First-principles data

When Ba2(NO3)(OH)3 in P-62m is calculated with DFT (PBE), the unit-cell volume (Z = 1) is 164.5 Å³ and the volume per atom is 13.71 Å³.
We ran DFT (PBEsol) on Y2Ag2ZrTiS8 in C2/m and found that its unit-cell volume is 613.8 Å³ and its number of formula units Z is 2.
When TiNbSn2S8 in P2/m is calculated with rev-vdW-DF2, the unit-cell volume (Z = 1) is 257.9 Å³.
We ran DFT (PBEsol) on LiKO in R3m and found that its unit-cell volume (hexagonal axes, 9 atoms) is 136.8 Å³.
We ran DFT (PBEsol) on NiPt3S4 in Fmmm and found that its unit-cell volume is 561.6 Å³ and its number of formula units Z is 4.
We ran PET-MAD-S 1.6 (machine-learned potential) on C15 MgZn2 in Fd-3m and found that its unit-cell volume (Z = 8) is 383.5 Å³.
When LaRhCu in Imma is calculated with DFT (r2SCAN), the unit-cell volume (12 atoms) is 219.7 Å³.
We ran AM05 on MgCuSi in P4/nmm and found that its unit-cell volume is 93.92 Å³ and its number of atoms in the cell is 6.
We ran optB86b-vdW on Cu2CdI4 in I222 and found that its unit-cell volume is 460.7 Å³ and its number of formula units Z is 2.
We ran DFT (r2SCAN) on BeP2O6 in C2 and found that its unit-cell volume is 597.6 Å³ and its number of atoms in the cell is 36.
We ran PBE+D3 on ilmenite FeTiO3 in R-3 and found that its unit-cell volume (hexagonal axes, Z = 6) is 308.7 Å³.
We ran DFT (r2SCAN) on Th3Ge2 in P4/mbm and found that its unit-cell volume (10 atoms) is 266.2 Å³.
We ran DFT (PBE) on ScGaN2 in P3m1 and found that its unit-cell volume is 52.72 Å³ and its number of formula units Z is 1.
When CdZnTe2 in Pmc2_1 is calculated with DFT (r2SCAN), the unit-cell volume is 254.3 Å³ and the number of formula units Z is 2.
We ran CHGNet 0.3.0 (machine-learned potential) on RbTl2Bi in Fm-3m and found that its unit-cell volume (Z = 4) is 576.8 Å³.
When PtNiAl2 in Pmn2_1 is calculated with SevenNet-0 (machine-learned potential), the unit-cell volume is 112.0 Å³ and the number of formula units Z is 2.
When t-Se is calculated with DFT-LDA (remark: doubtful: it relaxed to a cell whose proportions differ from the given one's by over 8%), the unit-cell volume (3 atoms) is 69.21 Å³ and the volume per atom is 23.07 Å³.
When Ga2Ge2O7 in C2/m is calculated with DFT (PBEsol), the unit-cell volume is 249.9 Å³ and the number of atoms in the cell is 22.
We ran DFT (r2SCAN) on tetragonal Na3PS4 and found that its unit-cell volume (16 atoms) is 341.1 Å³.
When VMn3Ge2C2 in P3m1 is calculated with DFT (PBEsol), the unit-cell volume is 87.24 Å³, the number of atoms in the cell is 8 and the volume per atom is 10.90 Å³.
When Cu is calculated with MACE-MPA-0 (machine-learned potential), the unit-cell volume (4 atoms) is 48.22 Å³.
When Na6FeO4 in Cmc2_1 is calculated with r2SCAN+U, the unit-cell volume is 582.6 Å³ and the number of formula units Z is 4.
When InGa3TeSe3 in P3m1 is calculated with PBE+D3(BJ), the unit-cell volume is 216.0 Å³ and the number of atoms in the cell is 8.
When LaVGe3 in P6_3/mmc is calculated with r2SCAN+rVV10, the unit-cell volume (10 atoms) is 194.8 Å³.